Computed values

Within r²SCAN, Al2K2As2O7 (#166) is found to have a total magnetic moment of 0.00 μB per formula unit. Within r²SCAN, Co6PdPt3Ni4 (P1) (remark: another spin order may be lower) is found to have a total magnetic moment of 16.03 μB per formula unit. SrCa2(O2)3 (C2/c) was studied in r²SCAN, where its total magnetic moment equals 0.00 μB per formula unit. SnGaPd2 (#11) was studied in r²SCAN, where its total magnetic moment equals 0.00 μB per formula unit. V3TiO8 (#12) was studied in GGA-PBEsol (remark: another spin order may be lower), where its total magnetic moment equals 3.00 μB per formula unit. Co4ScSi (#187) was studied in GGA-PBEsol (remark: another spin order may be lower), where its total magnetic moment equals 4.01 μB per formula unit. Within HSE, 2H-VTe2 (#194) (remark: other calculations of this phase find no net moment) is found to have a total magnetic moment of 1.06 μB per formula unit. W2Ta2LiB5 (#2) was studied in GGA-PBE, where its total magnetic moment equals 0.00 μB per formula unit. Within r²SCAN, rock-salt HfN (Fm-3m) is found to have a total magnetic moment of 0.00 μB per formula unit. Cd2PrSb (#123) was studied in r2SCAN+rVV10 (remark: 4f moments left out), where its total magnetic moment equals 0.00 μB per formula unit. AlBF6 (#225) was studied in GGA-PBE, where its total magnetic moment equals 0.00 μB per formula unit. Within r2SCAN+U, ZnCuNa2F6 (#14) is found to have a total magnetic moment of 0.00 μB per formula unit. CuZrF6 (P21/c) was studied in LDA (VWN), where its total magnetic moment equals 0.00 μB per formula unit. Within HSE06+D3, Sb4O2TeSeS2 (#8) is found to have a total magnetic moment of 0.00 μB per formula unit. MnFeGaBi (Pmn21) was studied in GGA-PBE (remark: another spin order may be lower), where its total magnetic moment equals 4.74 μB per formula unit. Within GGA-PBE, BaGaSnH (P3m1) is found to have a total magnetic moment of 0.00 μB per formula unit.